[r²SCAN+U shifted to the HSE06 gap] CoTi(SO4)3 [No. 9]: zero-frequency electronic refractive index = 1.77, electronic dielectric constant = 3.12, 589 nm refractive index = 1.83, long-wavelength Δn = 0.012, optical birefringence at 589 nm = 0.017, ν_d = 14
[PBEsol+DMFT at 600 K with a fixed double counting] Fe7Ge4 [No. 63]: magnetic-ion share of the DMFT DOS at the gap edge where that share is smaller (0 if gapless or if a wide band sets the gap) = 0.00 %, average long-lived magnetic moment of the Fe atoms from DMFT = 1.33 μB
[r²SCAN+rVV10] Sn4Bi [No. 14]: reflectivity (450 nm) = 81 %, reflectivity (550 nm) = 83 %, reflectivity (633 nm) = 85 %, reflectivity (650 nm) = 85 %
[r²SCAN+rVV10] TeSe2 [C2], at 600 K: median MFP of heat-carrying phonons = 8.6 nm, median v_g (heat carriers) = 1.8 km/s, median relaxation time of heat-carrying phonons = 4.7 ps
[r²SCAN+U] Ba2TaVO6 [No. 139]: net spin moment = 0.00 μ_B/atom
[r²SCAN+rVV10] a-IGZO (Zn:In:Ga = 63:24:13) (remark: a learned potential made the glass): harmonic specific heat at 500 K = 0.514 J g⁻¹ K⁻¹, harmonic specific heat at 600 K = 0.528 J g⁻¹ K⁻¹
[DFT-LDA] Co2AlSi [Fm-3m], +1.6% biaxial strain in the (110) plane: density of electronic states g(E) within roughly 0.2 eV on either side of the Fermi level = 0.608 states/eV per atom, avg. Fermi velocity v_F = 3.376 10⁵ m/s, near-E_F spin polarization = 1.29 %, largest local magnetic moment (spin contribution) = 0.461 μB, strain energy = 6.694 meV/atom, average in-plane stress (σ_xx + σ_yy)/2 (tensile > 0) = 6.167 GPa
[a dielectric-dependent hybrid with spin–orbit coupling] junction between β-Al0.75Ga1.25O3 and β-Al1.25In0.5Ga0.25O3 (substrate: β-Ga2O3(001)) (remark: this method failed a lab check: barrier for holes): valence band offset of β-Al0.75Ga1.25O3 with respect to β-Al1.25In0.5Ga0.25O3 = 0.0339 eV
[r2SCAN meta-GGA] LaFeSn2 [No. 2]: lanthanum 5d density of states at the Fermi energy per eV per lanthanum atom = 0.32, lanthanum 4f density of states at the Fermi energy per eV per lanthanum atom = 0.084, iron 3d density of states at the Fermi energy per eV per iron atom = 0.64, tin 5s density of states at the Fermi energy per eV per tin atom = 0.027, tin 5p density of states at the Fermi energy per eV per tin atom = 0.16
[r2SCAN meta-GGA] Sc2Zn15In2 [No. 166]: electronic density of states at the Fermi level N(E_F) = 0.23 per eV per atom
[PET-MAD] Mn2Co4GaGe [R-3m], (11-20) surface: machine learning force field (MLFF) energy of nondissociative N2 adsorption at MLFF-relaxed geometries = -1.30 eV
[r2SCAN meta-GGA] In3GaO6 [No. 206]: position of the strongest Raman peak = 509 cm-1, percentage contribution of the strongest mode to the total integrated Raman intensity = 37, scattering efficiency of the strongest Raman-active phonon = 77 ×10⁻⁹ per cm per sr, total Raman scattering efficiency S = 210 ×10⁻⁹ per cm per sr, average electronic contribution to the dielectric constant = 4.28
[SCAN+rVV10] ZrSnSe4 [P2/m]: density of electronic states g(E) within roughly 0.4 eV on either side of the Fermi level = 0.245 states/eV per atom, E_mix (ref. SnSe2 and ZrSe2, both R-3m) = 57.77 meV/atom
[HSE06 hybrid DFT] monoclinic gallium oxide: HSE06 conduction-band complexity factor = 1, HSE06 electron effective mass along the lightest direction = 0.27 m₀, HSE06 conduction-band effective mass in the heavy-mass direction = 0.28 m₀, assured electron complexity factor (HSE06) = 1, assured electron density-of-states effective mass (HSE06) = 0.27 m₀, minimum direct CB1–CB2 splitting near the CBM (HSE06, up to 5 eV) = 3.39 eV
[r2SCAN meta-GGA] Hf4BN2 [No. 12]: volume = 14.1 Å³/atom
[r²SCAN+rVV10] SrCaMgSbP [No. 36]: energy spacing of the two uppermost valence bands = 0.20 eV